RbEuIrH6 (space group F-43m) by r²SCAN shifted to the HSE06 gap -> direct optical absorption coefficient α at λ = 589 nm 0.00 per μm, theoretical maximum power conversion efficiency of a 0.5 μm thick solar cell from direct absorption 7.7 %
Ru4Co2PdNi (space group Amm2) by PET-OMat-S (machine-learned potential) -> polycrystalline shear modulus in the Voigt-Reuss-Hill approximation 104.0 GPa, Young's modulus (Voigt–Reuss–Hill average) 270.9 GPa, Poisson's ratio (Voigt–Reuss–Hill average) 0.302, vL (polycrystal) 5.760 km s⁻¹, polycrystalline transverse sound velocity 3.066 km s⁻¹, Debye temperature from elastic wave velocities 434.9 K
a-(SnO2)0.497(ZnO)0.32(Al2O3)0.148(Ga2O3)0.036 by r²SCAN+rVV10 (remark: a learned potential made the glass; this method failed its lab check; its conductivities tend to be low) -> 100 K thermal conductivity by the Allen-Feldman (AF) method 0.419 W/(m·K), 150 K thermal conductivity by the Allen-Feldman (AF) method 0.569 W/(m·K), 200 K thermal conductivity by the Allen-Feldman (AF) method 0.677 W/(m·K), 250 K thermal conductivity by the Allen-Feldman (AF) method 0.754 W/(m·K), 400 K thermal conductivity by the Allen-Feldman (AF) method 0.879 W/(m·K), 500 K thermal conductivity by the Allen-Feldman (AF) method 0.918 W/(m·K)
Na8ZrP4 (space group Fd-3m, No. 227) by r²SCAN -> r²SCAN energy gap without spin-orbit interaction 1.97 eV
Ca4O3(OH)2 (space group P-3m1, No. 164) by r²SCAN+rVV10 -> 2p-projected electron count per O site in the occupied bands 5.3, occupied O 2p band center relative to the valence band maximum -1.31 eV, 1s-projected electron count per H site in the occupied bands 0.3, occupied H 1s band center relative to the valence band maximum -5.41 eV
C7H4FeN3O2S2 (space group P-1, No. 2) by r²SCAN+rVV10 shifted to the HSE06 gap -> refractive index at 589 nm in a direction 35° from the a axis 1.86, n(589 nm) at 53° from c 2.11, RI at 589 nm (vibration direction 24° from b) 2.54
C15 HfZn2 (space group Fd-3m) by r²SCAN0 -> magnetization M 0.42 Bohr magnetons per atom
Fe2GeI8 (space group C2/m) by HSE -> calculated band-gap energy 1.70 eV
C8H20I4N2O2Pb (space group C2/c, No. 15) by r²SCAN+rVV10 -> electron effective mass m* 0.43 mₑ
Ba4TiNb3O12 (space group Im-3m, No. 229) by HSE -> calculated band-gap energy 0.00 eV
BaLa2Cr2O7 (space group I4/mmm) by r²SCAN+U (remark: without LO-TO splitting) -> highest optical phonon frequency at Γ 630 cm^-1
C10H12IN5O3 (space group P21) by r²SCAN+rVV10 -> 2p-projected electron count per N site in the occupied bands 3.5, occupied N 2p band center relative to the valence band maximum -4.57 eV, 5p-projected electron count per I site in the occupied bands 4.8, occupied I 5p band center relative to the valence band maximum -1.81 eV
CsZnInBr2Cl4 (space group C2, No. 5) by GGA-PBEsol (remark: without LO-TO splitting) -> highest optical phonon frequency at Γ 266 cm^-1
SrCoP2O7 (space group P2_1/c, No. 14) by HSE -> calculated minimum direct band gap 4.96 eV
β-SrSi2 (space group I4_1/amd, No. 141), holes by r²SCAN + spin-orbit coupling (remark: The undoped crystal's own electrons and holes change the coefficient by 10 μV/K or more up to 10²¹ per cm³ at 300 K, up to 10²¹ at 600 K and up to 10²¹ at 900 K, and the second set's often at heavier doping and lower temperature too. Those values, of which some even have their sign reversed, hang on the overlap, and on giving electrons and holes the same relaxation time. r2SCAN can close a real gap. HSE06 gives these bands no gap) -> 900 K Seebeck coefficient when doped to 1e+18 carriers per cubic centimeter -3 μV K⁻¹, 900 K Seebeck coefficient when doped to 1e+19 carriers per cubic centimeter -3 μV K⁻¹, 900 K Seebeck coefficient when doped to 1e+20 carriers per cubic centimeter -2 μV K⁻¹, 900 K Seebeck coefficient when doped to 1e+21 carriers per cubic centimeter -1 μV K⁻¹
MgHfN2 (space group I4_1/amd, No. 141), nitrogen-site sulfur, in the growth that favours it most by r²SCAN with HSE06 band edges -> formation energy (charge +1, Fermi level at VBM) 0.44 eV, formation energy (charge 0, Fermi level at VBM) 2.22 eV